Simulation summary

crystal & space group & case & theory & remark & result & experimental value \\
\hline
Hf$_4$MgC$_2$As & P$\bar{6}$m2, #187 & +0.8% uniaxial strain along [0001] & DFT (PBEsol) & - & volume per atom 16.9 Å3/atom & - \\
TiFeRuSi & F$\bar{4}$3m, #216 & As incorporated on the Si sublattice & r²SCAN with HSE06 band edges & - & (0/1+) defect level above the top of the valence band 1.37 eV; donor ionization energy (0/1+) 0.00 eV & - \\
YInS$_2$ & R3m, #160 & - & HSE06 + spin-orbit coupling & - & intrinsic conductivity per unit relaxation time (σ/τ) at T = 900 K 0.0011 ×10¹⁸ per Ω m s & - \\
Sr$_3$Pt$_4$Ga$_4$ & I$\bar{4}$3m, #217 & - & r2SCAN meta-GGA & - & Fermi-level density of states 0.31 per eV per atom & - \\
Ca2CuAu4Al3 & P-4m2 & - & r2SCAN meta-GGA & - & interband part of Im ε(ω) at a photon energy of 3 eV 5.5; interband part of Im ε(ω) at a photon energy of 5 eV 5.3 & - \\
MnPd & P4/mmm, #123 & no spin & r2SCAN meta-GGA & - & theoretical E$_{gap}$ 0.00 eV & - \\
CdBeS$_2$ & I$\bar{4}$2d, #122 & - & r²SCAN shifted to the HSE06 gap & - & photon energy hν at the 1 per micron onset of direct absorption 3.63 eV; theoretical absorption threshold measured from the band-gap energy 0.11 eV; photon energy hν at the 10 per micron onset of direct absorption 4.44 eV; absorption coefficient at 589 nm from direct transitions 0.00 per μm; ideal solar conversion efficiency of a 0.5 micron thick PV cell without phonon-assisted absorption 0.9 % & - \\
Hf$_2$In & P6$_3$/mmc, #194 & - & r2SCAN meta-GGA & - & EFG V$_{zz}$ (In) 1.98 ×10²¹ V/m²; η$_Q$(In) 0.00; magnitude of C$_Q$(In) 37.0 MHz; highest NQR transition frequency for In 6.16 MHz & - \\
TiSn$_3$S$_6$Se$_2$ & R$\bar{3}$m, #166 & - & r2SCAN meta-GGA & - & optical absorption threshold at 10 per micron 1.431 eV; reflectance R at λ = 589 nm 29.10 %; refractive index n (λ = 589 nm) 3.100; k (589 nm) 0.825; refractive index n (λ = 193 nm) 2.108; k (193 nm) 2.183 & - \\
Ba2MgTaO6 & Fm-3m & - & r2SCAN meta-GGA & - & average Bader volume per Ba atom 21.6 Å3; average Bader volume per Mg atom 4.7 Å3; average Bader volume per Ta atom 8.8 Å3; average Bader volume per O atom 13.5 Å3 & - \\
Y2PtZn5 & Cmcm & - & r2SCAN meta-GGA & - & formation energy per atom -0.58 eV/atom & - \\
K$_3$Sc$_2$SbTe$_6$ & C2/m, #12 & - & HSE06 hybrid DFT & - & theoretical E$_{gap}$ 2.14 eV & - \\
Ni$_{14}$CuSn & Amm2, #38 & - & r2SCAN meta-GGA & - & average Bader charge of Ni -0.04 e; average Bader charge of Cu -0.04 e; average Bader charge of Sn 0.55 e & - \\
Ca2 La1 O6 Ru1 & Pc & - & r2SCAN meta-GGA & - & m$_e$* (4° from [100]) 6.5 m_e; electron effective mass along b 6.9 m_e; electron effective mass along a direction 4° from the reciprocal axis c* 20 m_e & - \\
La$_2$RuRh$_4$B$_4$ & Fmmm, #69 & - & r2SCAN meta-GGA & - & stiffness coefficient c$_{44}$ 84.7 GPa; stiffness coefficient c$_{55}$ 89.9 GPa; stiffness coefficient c$_{66}$ 92.1 GPa & - \\
K6SrCl8 & Fm-3m & - & r²SCAN+rVV10 shifted to the HSE06 gap & - & photon energy hν at the 10 per micron onset of direct absorption 7.41 eV; absorption coefficient at 589 nm from direct transitions 0.00 per μm; ideal solar conversion efficiency of a 0.5 micron thick PV cell without phonon-assisted absorption 0.0 % & - \\
LaRu$_2$GeC & Cmcm, #63 & - & r2SCAN meta-GGA & - & bulk modulus K 164 GPa & - \\
Sc$_2$TiRu$_3$ & P4/mmm, #123 & - & r2SCAN meta-GGA & - & scandium 3d density of states at the Fermi energy per eV per scandium atom 0.37; titanium 3d density of states at the Fermi energy per eV per titanium atom 0.50; ruthenium 4d density of states at the Fermi energy per eV per ruthenium atom 0.46 & - \\
Ca$_2$SnGeN$_4$ & Pmn2$_1$, #31 & - & r2SCAN meta-GGA & - & ε$_s$ 11.0 & - \\
KCa$_2$Nb$_3$O$_{10}$ & P2$_1$/m, #11 & - & r2SCAN meta-GGA & - & average electron effective mass 0.58 m_e & - \\
Ba$_7$Pd$_2$In$_2$ & Cmmm, #65 & - & r2SCAN meta-GGA & - & interband part of Im ε(ω) at a photon energy of 3 eV 6.5; interband part of Im ε(ω) at a photon energy of 5 eV 3.8 & - \\
amorphous Sc2O3 & - & Hf on Sc's site, mean over sites & HSE06 hybrid DFT & this method missed its lab check; a learned potential made the glass; only 2 of 6 sites gave a value & vertical charge transition level above the VBM, charge 0 to +1 3.77 eV; vertical transition level (0 → +1), depth below the conduction band minimum 1.64 eV & - \\
BaSr$_3$F$_8$ & Pm$\bar{3}$m, #221 & - & r2SCAN meta-GGA & - & shear modulus μ 32.3 GPa; elastic modulus 84.1 GPa; Poisson's ratio ν 0.30; D$_{calc}$ 4.48 g/cm^3; B 70.4 GPa; universal anisotropy factor A$_U$ 0.02 & - \\
YAgTeS(10$\bar{1}$1) surface & R$\bar{3}$m, #166 & terminated by Te over Ag & r²SCAN+rVV10 & - & Δz of surface Te (positive away from the slab center) 0.39 Å & - \\
YZrCu$_2$Ga$_2$ & P$\bar{6}$m2, #187 & - & r2SCAN meta-GGA & metallic, and in good metals electrons carry most of the heat & Pugh's ratio B/G 1.59; speed of longitudinal sound waves 5.26 km s⁻¹; S-wave velocity V$_S$ 3.07 km s⁻¹; mean sound speed 3.41 km s⁻¹; Θ$_D$ 388 K; minimum lattice thermal conductivity κ$_{min}$ 0.93 W/mK & - \\
BaFeSO & P21/m & - & r2SCAN meta-GGA & - & volume per atom 19.7 Å3/atom & - \\
Ta$_6$VPt & Pm$\bar{3}$, #200 & - & r2SCAN meta-GGA & - & magnitude of the spin contribution to the vanadium magnetic moment in the presence of SOC 0.95 μB & - \\
Mg$_2$GaSbN$_4$ & Pmn2$_1$, #31 & - & BEEF-vdW & doubtful & directionally averaged hole effective mass (harmonic mean) 0.598 m_e & - \\
La$_2$MnAuN & P4/mmm, #123 & - & r²SCAN + spin-orbit coupling & - & MCA constant 0.035 MJ/m³; MCA energy 0.023 meV per magnetic atom & - \\
LiMnH$_4$P$_4$O$_{14}$ & P$\bar{1}$, #2 & - & r²SCAN+U+rVV10 & - & effective mass of electrons at an angle of 3° to the crystallographic c axis 23 m_e & - \\
FeSi-type PdAl & - & - & rSCAN & doubtful: it includes the strain energy of another functional's geometry & formation energy per atom -0.94 eV/atom & PdAl (phase not stated): formation enthalpy -185 kJ/mol \\
rock-salt PbSe & - & -1.2% uniaxial strain along [111] & DFT-LDA & - & energy difference ΔE with respect to the unstrained lattice 0.639 meV/atom; σ$_{uniaxial}$ (tensile > 0) -0.583 GPa & - \\